[r2SCAN] La5Ni2Sn [#140]: magnetic moment on the nickel atom = 0.07 Bohr magnetons
[r2SCAN+U] CrF5NaORb2 [#42]: magnetic moment on the chromium atom = 1.63 Bohr magnetons, magnetic moment on the oxygen atom = -0.15 Bohr magnetons